DFT-r2SCAN predicts that SnTe2 [P-3m1, no. 164] has a unit-cell volume of 103.0 Å³ and a number of atoms in the cell of 3. DFT-r2SCAN predicts that Cu6InO8Cl [Fm-3m, no. 225] has a conventional cell volume (64 atoms) of 753.9 Å³. DFT-r2SCAN gives Hf2CuAs3 [P-4m2] a cell volume V of 108.2 Å³ and a number of atoms in the cell of 6. r2SCAN+rVV10 gives SrIn2Se2S2 [F222, no. 22] a unit cell volume (Z = 4) of 765.5 Å³ and a volume per atom of 27.34 Å³. DFT-PBEsol predicts that Bi2O3 [R-3c, no. 167] has a cell volume (hexagonal axes) of 477.0 Å³, a number of formula units Z of 6 and a volume per atom of 15.90 Å³. DFT-r2SCAN gives Ag3AsO4 [P-43n, no. 218] a unit cell volume (Z = 2) of 231.5 Å³. MEAM (force field) gives Co4Fe3Ni [P-4m2, no. 115] a conventional cell volume (8 atoms) of 91.00 Å³ and a volume per atom of 11.38 Å³. DFT (LDA) gives PbZrCl6 [Pmma, no. 51] a volume of the unit cell of 400.4 Å³ and a number of atoms in the cell of 16. WC gives Na2LiTeF [P4/mmm] a cell volume V of 93.81 Å³, a number of atoms in the cell of 5 and a volume per atom of 18.76 Å³. DFT-r2SCAN gives Pd3InSi4 [P21/m, no. 11] a unit cell volume (32 atoms) of 574.4 Å³. PET-OMat-S (machine-learned potential) gives Ti2PSn [P63/mmc, no. 194] a unit cell volume (Z = 2) of 145.0 Å³ and a volume per atom of 18.13 Å³. DFT-PBE gives P2OTe2 [P4/nmm] a unit cell volume (Z = 2) of 210.6 Å³ and a volume per atom of 21.06 Å³. SCAN+rVV10 predicts that In3BP4 [Amm2, no. 38] has a cell volume V of 345.2 Å³, a number of formula units Z of 2 and a volume per atom of 21.58 Å³. DFT-PBEsol gives Na2LiCa6N3Se3 [C2/m, no. 12] (remark: doubtful: it relaxed to a cell whose proportions differ from the given one's by over 8%) a volume of the conventional unit cell (30 atoms) of 584.6 Å³. r2SCAN+U+rVV10 predicts that KPbVBr6 [P-31c] has a conventional cell volume of 605.0 Å³ and a number of atoms in the cell of 18. DFT-PBEsol gives KNiP3 [I-4m2] a unit-cell volume (Z = 2) of 192.2 Å³. DFT-r2SCAN predicts that Co2AgCu3Al2 [R3m, no. 160] has a conventional cell volume (hexagonal axes, Z = 3) of 304.8 Å³ and a volume per atom of 12.70 Å³. r2SCANh gives benitoite-type BaTiSi3O9 a cell volume of 373.0 Å³ and a number of atoms in the cell of 28. DFT-r2SCAN predicts that Sr3Fe2ScO8 [P4/mmm, no. 123] has a cell volume V (14 atoms) of 183.8 Å³. DFT-PBEsol predicts that Sr2ZrSnO6 [P4/mbm, no. 127] has a cell volume (Z = 2) of 270.1 Å³. DFT-r2SCAN predicts that Fe3MnPtNi7 [Pmmm] has a unit cell volume of 139.9 Å³ and a number of atoms in the cell of 12. DFT-PBE predicts that szomolnokite (FeSO4·H2O) has a unit cell volume of 384.5 Å³, a number of atoms in the cell of 36 and a volume per atom of 10.68 Å³. r2SCAN+D3(BJ)+SOC predicts that HfTi2S5Se [P3m1, no. 156] has a unit cell volume of 186.0 Å³ and a number of formula units Z of 1. SevenNet-0 (machine-learned potential) predicts that Fe2CoPt [P-6m2] has a volume of the conventional unit cell of 53.81 Å³ and a number of atoms in the cell of 4.